{"formula": "rhombohedral CNTi₂", "sg": "R-3m", "xc": "r2SCAN+rVV10", "unit cell volume (hexagonal axes) [Å³]": 116.9, "number of atoms in the cell": 12}
{"formula": "cubic CuRuScZr", "sg": "F-43m", "xc": "r2SCAN", "unit cell volume [Å³]": 272.0, "number of formula units Z": 4, "volume per atom [Å³]": 17.00}
{"formula": "orthorhombic Cu₅Sr₂Zn₅", "sg": "Pmmm", "xc": "r2SCAN", "unit cell volume [Å³]": 203.4, "number of atoms in the cell": 12}
{"formula": "tetragonal O₃W", "sg": "P4/nmm", "xc": "PET-OMat-S (machine-learned potential)", "remark": "doubtful: this method may have relaxed the cell to another structure than the given one", "unit cell volume [Å³]": 114.8, "number of formula units Z": 2}
{"formula": "orthorhombic AuSr₂Zn₃", "sg": "Imm2", "xc": "PBEsol", "unit cell volume (Z = 2) [Å³]": 289.5}
{"formula": "cubic Bi₅Se₈", "sg": "F-43m", "xc": "LDA", "unit cell volume [Å³]": 1666, "number of atoms in the cell": 52}
{"formula": "SnPtSe4", "sg": "P2/m", "xc": "r2SCAN", "unit cell volume [Å³]": 146.8, "number of atoms in the cell": 6}
{"formula": "hexagonal CSi₂Ti₆", "sg": "P-62m", "xc": "PBE", "unit cell volume (Z = 1) [Å³]": 128.0}
{"formula": "orthorhombic ordered Sn₀.₂Si₀.₈", "sg": "Imm2", "xc": "PBEsol", "unit cell volume (20 atoms) [Å³]": 450.4}
{"formula": "SrGe3Si", "sg": "I4mm", "xc": "HISS", "unit cell volume (Z = 2) [Å³]": 212.0}
{"formula": "V3AuN", "sg": "Pm-3m", "xc": "r2SCAN", "unit cell volume (Z = 1) [Å³]": 63.70}
{"formula": "orthorhombic ordered In₀.₄Al₀.₆As", "sg": "Imm2", "xc": "vdW-DF2", "unit cell volume (20 atoms) [Å³]": 556.3, "volume per atom [Å³]": 27.81}
{"formula": "hexagonal CoInZr", "sg": "P-62m", "xc": "r2SCAN", "unit cell volume (9 atoms) [Å³]": 159.6, "volume per atom [Å³]": 17.73}
{"formula": "orthorhombic FNbO₄Zr", "sg": "P222₁", "xc": "r2SCAN", "unit cell volume [Å³]": 186.6, "number of atoms in the cell": 14}
{"formula": "rhombohedral CdSeTe₃Zn₃", "sg": "R3m", "xc": "PBEsol", "unit cell volume (hexagonal axes) [Å³]": 670.8, "number of formula units Z": 3}
{"formula": "wurtzite GaN", "sg": "P63mc", "xc": "r2SCAN", "unit cell volume (Z = 2) [Å³]": 45.72}
{"formula": "orthorhombic AsInO₄", "sg": "Cmmm", "xc": "PBEsol", "unit cell volume (Z = 2) [Å³]": 133.8}
{"formula": "GaAl4As4Sb", "sg": "Cm", "xc": "GFN1-xTB (tight binding)", "unit cell volume [Å³]": 453.4, "number of formula units Z": 2}
{"formula": "C6H8Cl2CuN4", "sg": "P-1", "xc": "r2SCAN+rVV10", "unit cell volume (Z = 2) [Å³]": 434.7, "volume per atom [Å³]": 10.35}
{"formula": "Nb2GaN", "sg": "P63/mmc", "xc": "r2SCAN", "unit cell volume (8 atoms) [Å³]": 110.6, "volume per atom [Å³]": 13.82}
{"formula": "orthorhombic AgAt₂H₄Li₅", "sg": "C222", "xc": "optB86b-vdW", "unit cell volume [Å³]": 376.5, "number of atoms in the cell": 24}
{"formula": "monoclinic BiLaO₃", "sg": "P2₁/c", "xc": "r2SCAN", "unit cell volume (Z = 4) [Å³]": 342.1}
{"formula": "scheelite-type INaO₄", "sg": "I4₁/a", "xc": "HSE06", "unit cell volume (24 atoms) [Å³]": 346.6, "volume per atom [Å³]": 14.44}
{"formula": "hexagonal GeLiN", "sg": "P6₃mc", "xc": "r2SCAN", "unit cell volume (Z = 2) [Å³]": 72.09}
{"formula": "cubic Ba₂Sn", "sg": "Fm-3m", "xc": "r2SCAN", "unit cell volume [Å³]": 598.1, "number of atoms in the cell": 12}
{"formula": "rhombohedral DyP₂Zr", "sg": "R-3m", "xc": "r2SCAN", "unit cell volume (hexagonal axes) [Å³]": 244.1, "number of atoms in the cell": 12}
{"formula": "orthorhombic Sb₂Ta", "sg": "Immm", "xc": "r2SCAN", "unit cell volume [Å³]": 293.6, "number of atoms in the cell": 12}
{"formula": "tetragonal Co₄Fe₃", "sg": "I4/mmm", "xc": "r2SCAN", "unit cell volume (14 atoms) [Å³]": 158.3}
{"formula": "Nb4V2Ge3C3", "sg": "C2/c", "xc": "r2SCAN", "unit cell volume [Å³]": 647.0, "number of atoms in the cell": 48}
{"formula": "ScLuO3", "sg": "R32", "xc": "MACE-MPA-0 (machine-learned potential)", "unit cell volume (hexagonal axes) [Å³]": 383.4, "number of formula units Z": 6, "volume per atom [Å³]": 12.78}
{"formula": "tetragonal ordered Sn₀.₂₅Ge₀.₇₅", "sg": "P-4m2", "xc": "GFN1-xTB (tight binding)", "unit cell volume [Å³]": 104.3, "number of atoms in the cell": 4}
{"formula": "tetragonal OV", "sg": "I-4m2", "xc": "BEEF-vdW", "unit cell volume (4 atoms) [Å³]": 47.97, "volume per atom [Å³]": 11.99}